First-principles data

* C8H12O2S [P21]: r2SCAN+rVV10 mean Bader basin volume (C) 9.5 Å³, mean Bader basin volume (H) 6.4 Å³, mean Bader basin volume (O) 18.8 Å³, mean Bader basin volume (S) 6.9 Å³
* KTl2PdF6 [P2_1/c]: r2SCAN mean Bader basin volume (K) 18.5 Å³, mean Bader basin volume (Tl) 30.0 Å³, mean Bader basin volume (Pd) 12.1 Å³, mean Bader basin volume (F) 14.9 Å³
* Sr6Rh2Ag [P-31m]: r2SCAN mean Bader basin volume (Sr) 29.3 Å³, mean Bader basin volume (Rh) 53.4 Å³, mean Bader basin volume (Ag) 67.8 Å³
* Yb2(C2O4)(HPO3)2·4H2O [P-1]: r2SCAN mean Bader basin volume (Yb) 11.9 Å³, mean Bader basin volume (H) 3.4 Å³, mean Bader basin volume (C) 4.6 Å³, mean Bader basin volume (P) 3.7 Å³, mean Bader basin volume (O) 16.0 Å³
* C4H8Cl3NO [Cc]: r2SCAN+rVV10 mean Bader basin volume (C) 8.2 Å³, mean Bader basin volume (H) 6.4 Å³, mean Bader basin volume (O) 17.5 Å³, mean Bader basin volume (N) 11.2 Å³, mean Bader basin volume (Cl) 29.5 Å³
* BaCr2O4 [Pmmn]: r2SCAN+U mean Bader basin volume (Ba) 25.8 Å³, mean Bader basin volume (Cr) 7.8 Å³, mean Bader basin volume (O) 13.3 Å³
* ZrRuRhIn [F-43m]: r2SCAN mean Bader basin volume (Zr) 12.7 Å³, mean Bader basin volume (Ru) 19.4 Å³, mean Bader basin volume (Rh) 19.2 Å³, mean Bader basin volume (In) 15.8 Å³
* Sc3NiRu2 [Cmmm]: r2SCAN mean Bader basin volume (Sc) 10.2 Å³, mean Bader basin volume (Ni) 19.5 Å³, mean Bader basin volume (Ru) 23.0 Å³
* BaAu10Al2 [Fmmm]: r2SCAN mean Bader basin volume (Ba) 23.3 Å³, mean Bader basin volume (Au) 21.7 Å³, mean Bader basin volume (Al) 6.0 Å³
* Ca4PdGa3 [Pmm2]: r2SCAN mean Bader basin volume (Ca) 16.0 Å³, mean Bader basin volume (Pd) 35.7 Å³, mean Bader basin volume (Ga) 35.0 Å³
* Zr5Bi2 [C2/c]: r2SCAN mean Bader basin volume (Zr) 20.4 Å³, mean Bader basin volume (Bi) 31.3 Å³
* Ca3NiAl3Sn2 [P-62m]: r2SCAN mean Bader basin volume (Ca) 14.0 Å³, mean Bader basin volume (Ni) 24.6 Å³, mean Bader basin volume (Al) 18.8 Å³, mean Bader basin volume (Sn) 38.5 Å³
* NaAuCl6 [C2/m]: r2SCAN+rVV10 mean Bader basin volume (Na) 9.1 Å³, mean Bader basin volume (Au) 21.6 Å³, mean Bader basin volume (Cl) 31.1 Å³
* La2Sn [Pnma]: r2SCAN mean Bader basin volume (La) 28.5 Å³, mean Bader basin volume (Sn) 40.8 Å³
* Hf3CrNi12 [P4/mmm]: r2SCAN mean Bader basin volume (Hf) 11.9 Å³, mean Bader basin volume (Cr) 10.0 Å³, mean Bader basin volume (Ni) 12.5 Å³
* FeW(PO4)2 [P2_1/m]: r2SCAN+U mean Bader basin volume (Fe) 10.3 Å³, mean Bader basin volume (W) 11.6 Å³, mean Bader basin volume (P) 2.8 Å³, mean Bader basin volume (O) 14.6 Å³